DFT results

Ru$_4$Zn$_3$ (space group I4/mmm, #139) was studied in r2SCAN meta-GGA, where its energy above hull (E$_{hull}$) equals 52 meV atom⁻¹, its E$_{coh}$ per atom equals 4.28 eV per atom, its density of states at the Fermi energy equals 0.59 per eV per atom, its γ$_{bare}$ equals 9.66 mJ/(mol K²) and its volumetric mass density equals 10.51 g/cm3.
Within r2SCAN meta-GGA, pyrochlore Lu$_2$Rh$_2$O$_7$ is found to have an energy above hull (E$_{hull}$) of 0.0 meV atom⁻¹, an E$_{coh}$ per atom of 5.87 eV per atom, a density of states at the Fermi energy of 0.25 per eV per atom, a γ$_{bare}$ of 6.5 mJ/(mol K²) and a volumetric mass density of 8.83 g/cm3.